Calculations on vacancy-ordered double perovskite Br$_{6}$Cs$_{2}$Pt [Fm$\bar{3}$m] with r2SCAN+rVV10 yield a unit cell volume (36 atoms) of 1187 Å³. Calculations on CSi$_{3}$Sn$_{2}$ [Cm] with PBEsol yield a unit cell volume (12 atoms) of 241.4 Å³ and a volume per atom of 20.12 Å³. With PBEsol, we obtain for BiIn$_{4}$Pd$_{4}$Sb$_{3}$ [P$\bar{4}$3m] a unit cell volume of 271.3 Å³ and a number of formula units Z of 1. With PET-OMat-S (machine-learned potential), we obtain for CsZnBr3 [P63/mmc] a unit cell volume (Z = 2) of 342.8 Å³. Calculations on Nb$_{8}$Sn [I4/mmm] with PET-OMat-S (machine-learned potential) yield a unit cell volume (Z = 2) of 337.4 Å³ and a volume per atom of 18.75 Å³. Calculations on B2 YAu [Pm-3m] with MACE-MPA-0 (machine-learned potential) yield a unit cell volume (2 atoms) of 47.00 Å³. Calculations on nitratine (NNaO$_{3}$) with PET-OMAD-S (machine-learned potential) yield a unit cell volume (hexagonal axes, 30 atoms) of 374.4 Å³. With r2SCAN, we obtain for MgRhZn$_{2}$ [Fm$\bar{3}$m] a unit cell volume (16 atoms) of 230.4 Å³. With r2SCAN, we obtain for AgCs$_{2}$F$_{6}$Mg [P4/mmm] a unit cell volume (10 atoms) of 161.4 Å³. Calculations on RbLiCl2 [Cmcm] with r2SCAN+rVV10 yield a unit cell volume of 416.6 Å³ and a number of formula units Z of 4. Calculations on InZnRhO4 [Imma] with r2SCAN yield a unit cell volume (28 atoms) of 331.4 Å³. With SCAN+rVV10, we obtain for Te$_{3}$Zr [P4/mmm] a unit cell volume of 112.8 Å³, a number of formula units Z of 1 and a volume per atom of 28.19 Å³. Calculations on Li2Zn3P2H2 [Pmm2] with r2SCAN yield a unit cell volume of 1332 Å³ and a number of atoms in the cell of 72. Calculations on cubic S$_{2}$Ti [Fd$\bar{3}$m] with r2SCANh yield a unit cell volume of 943.7 Å³, a number of formula units Z of 16 and a volume per atom of 19.66 Å³. Calculations on LuAgSe2 [R-3m] with HSE06 yield a unit cell volume (hexagonal axes, 12 atoms) of 283.8 Å³. Calculations on Al$_{6}$AsP$_{5}$ [Pmm2] with LDA yield a unit cell volume (Z = 1) of 246.3 Å³. With r2SCAN, we obtain for Ni$_{5}$Pd$_{7}$ [C2/m] a unit cell volume of 321.8 Å³ and a number of atoms in the cell of 24. With PBEsol, we obtain for Hg$_{2}$Te$_{3}$Zn [C2] a unit cell volume (Z = 2) of 341.9 Å³. With HSE06, we obtain for MoOs3 [Pmmn] a unit cell volume of 113.3 Å³ and a number of formula units Z of 2. Calculations on B27-BTi with r2SCAN+rVV10 yield a unit cell volume (8 atoms) of 84.36 Å³. With PBEsol, we obtain for NTiW [P3m1] a unit cell volume (3 atoms) of 35.76 Å³ and a volume per atom of 11.92 Å³. With PBEsol, we obtain for Li6YLuAs4 [C2/m] a unit cell volume of 400.1 Å³ and a number of formula units Z of 2. With PBEsol, we obtain for Th2Si [I4/mcm] a unit cell volume (Z = 4) of 312.0 Å³. Calculations on AgCu$_{3}$S$_{2}$Se$_{4}$Si$_{2}$ [P1] with PET-OMAD-S (machine-learned potential) yield a unit cell volume of 238.4 Å³ and a number of formula units Z of 1. With r2SCAN+U, we obtain for GeNi$_{4}$O$_{6}$ [P$\bar{3}$m1] a unit cell volume (44 atoms) of 430.3 Å³. With PET-OMat-S+D3(BJ) (machine-learned potential), we obtain for Ga3Al2N5 [Cm] a unit cell volume of 221.3 Å³ and a number of formula units Z of 2. Calculations on PSiTa$_{2}$ [P4mm] with r2SCAN yield a unit cell volume (4 atoms) of 62.16 Å³ and a volume per atom of 15.54 Å³. With r2SCAN, we obtain for Ru6Al4SiGe [C2/m] a unit cell volume of 314.2 Å³ and a number of formula units Z of 2. Calculations on AgBa$_{2}$Si [R3m] with r2SCAN+SOC yield a unit cell volume (hexagonal axes, Z = 3) of 496.5 Å³. With PBE, we obtain for I$_{2}$Li$_{4}$O [P4/mmm] a unit cell volume of 260.3 Å³ and a number of formula units Z of 2. Calculations on Ge$_{4}$Se [Immm] with HSE06 yield a unit cell volume of 1013 Å³, a number of atoms in the cell of 40 and a volume per atom of 25.32 Å³. With r2SCAN+rVV10, we obtain for Bi$_{3}$S$_{2}$Se$_{2}$ [C2/m] a unit cell volume of 410.3 Å³ and a number of atoms in the cell of 14.